Calculated properties

At the r2SCAN+SOC level, Cs₄TlI₄Cl in I4 shows a unit cell volume (20 atoms) of 1069 Å³.